1. tetragonal CuGa2AsS2 (I-4m2): HSE06 volume of the unit cell (12 atoms) 243.3 Å³
2. triclinic Ni5(SeO3)4Br2 (P-1): r²SCAN+U unit cell volume (23 atoms) 338.3 Å³, volume per atom 14.71 Å³
3. tetragonal CrFeZnGa (P4mm): PBE+rVV10L cell volume V (4 atoms) 53.18 Å³
4. Co2Ni9As (P4/mmm): PBEsol cell volume V (Z = 1) 127.6 Å³
5. Mn3Pt (Pm-3n): PBEsol (remark: not the ground state) unit cell volume 93.91 Å³, number of atoms in the cell 8
6. orthorhombic LaLu2NiAl3Ge2 (Amm2): PBEsol unit cell volume 343.1 Å³, number of atoms in the cell 18, volume per atom 19.06 Å³
7. orthorhombic NiPt2Ag5 (Cmmm): LDA unit cell volume 240.1 Å³, number of formula units Z 2, volume per atom 15.00 Å³
8. Mg3Y2Co2 (Cmmm): PET-OMat-S (machine-learned potential) unit cell volume 303.3 Å³, number of atoms in the cell 14
9. orthorhombic CsLaSi4 (Pmmm): PBE unit cell volume 172.9 Å³, number of formula units Z 1
10. rhombohedral TaNb3Se8 (R3m): rev-vdW-DF2 unit cell volume (hexagonal axes) 786.6 Å³, number of atoms in the cell 36, volume per atom 21.85 Å³
11. trigonal SrCd2Si2 (P-3m1): PBEsol unit cell volume 122.0 Å³, number of formula units Z 1
12. tetragonal Fe9PtPd2 (P4/mmm): MACE-MPA-0 (machine-learned potential) unit cell volume (Z = 1) 156.3 Å³, volume per atom 13.03 Å³